* BaIrRhO₆ in P-31m, trigonal: PBEsol+DMFT electronic specific heat coefficient 23.706 mJ/(mol K²)
* TiSn in Pnma: PBEsol+DMFT electronic specific heat coefficient 1.358 mJ/(mol K²)